Calculated properties

CdMgS₂ in P3m1
functional: PBEsol
conventional cell volume: 189.6 Å³
number of atoms in the cell: 8
volume per atom: 23.70 Å³

Hf3Pb3C4Ge2 in P3m1
functional: r²SCAN+rVV10
conventional cell volume: 237.0 Å³
number of formula units Z: 1

LaPt2Zn3 in P6/mmm
functional: LDA
conventional cell volume: 102.9 Å³
number of formula units Z: 1
volume per atom: 17.15 Å³

YZn₂Al₂ in I4/mmm
functional: SevenNet-0 (machine-learned potential)
conventional cell volume (10 atoms): 185.6 Å³

IrNiCuAl3 in Cmcm
functional: PBEsol
conventional cell volume: 313.1 Å³
number of atoms in the cell: 24

MgZnO₂ in P3m1
functional: PBEsol
conventional cell volume: 47.31 Å³
number of formula units Z: 1

Y₃Mg₃Ir₂Ag in P-62m
functional: r2SCAN
conventional cell volume (9 atoms): 191.3 Å³
volume per atom: 21.26 Å³

Pd₄Cu₃Ge in I4/mmm
functional: PBEsol
conventional cell volume: 213.2 Å³
number of atoms in the cell: 16
volume per atom: 13.32 Å³

TlAlF₄ in I4/mcm
functional: r2SCAN
conventional cell volume (24 atoms): 330.5 Å³
volume per atom: 13.77 Å³

GaAlNP in P3m1
functional: PET-OMAD-S (machine-learned potential)
conventional cell volume: 121.8 Å³
number of formula units Z: 2

Al3BAs4 in Pmm2
functional: PBEsol
conventional cell volume: 163.1 Å³
number of atoms in the cell: 8

CSi₄ in Imma
functional: PBEsol
conventional cell volume (20 atoms): 326.2 Å³

rock-salt MgSe in Fm-3m
functional: r2SCAN
conventional cell volume (Z = 4): 163.2 Å³
volume per atom: 20.39 Å³

La₆Co₂Pd in P-31m
functional: r²SCAN+rVV10
conventional cell volume: 287.0 Å³
number of formula units Z: 1

Cs₂PbCdBr₂Cl₄ in P4/mmm
functional: PET-OMat-S (machine-learned potential)
conventional cell volume (Z = 1): 356.7 Å³

BiSb₃S₄O₄ in Amm2
functional: MACE-MPA-0 (machine-learned potential)
conventional cell volume: 430.5 Å³
number of formula units Z: 2